DFT results

zinc-doped InAs with a dopant concentration of 10^19.7 cm⁻³, annealed at 375 °C after growth at 800 °C, an anion share of 0.5 and a hydrogen partial pressure of 10^−2.5 bar by our DFT code (r2SCAN) (remark: in holes, at the solubility limit) → log₁₀(doping limit/cm⁻³) 20.33
Zn-doped GaAs (10^20.3 cm⁻³) grown at 900 °C with an anion share of 0.65 by VASP (PBEsol with hybrid band edges) (remark: in holes, at the solubility limit) → log₁₀(doping limit/cm⁻³) 20.19
SnS, doped with 10^19.6 cm⁻³ Na, grown at 500 °C with anion share 0.8 by HSE (33% exact exchange) defect energies in mass action (remark: in holes, at the solubility limit) → log₁₀(doping limit/cm⁻³) 19.82
germanium (dopant: gallium, concentration: 10^19.8 atoms/cm³, growth temperature: 575 °C) by VASP (PBEsol with hybrid band edges) (remark: in holes, at the solubility limit) → log₁₀(doping limit/cm⁻³) 20.36